{"formula": "B32 LiGa", "xc": "PBEsol", "cell volume (16 atoms) [Å³]": 232.2}
{"formula": "ZrSi5Ge6", "sg": "P3m1", "xc": "PBE", "unit cell volume [Å³]": 278.7, "number of formula units Z": 1, "volume per atom [Å³]": 23.23}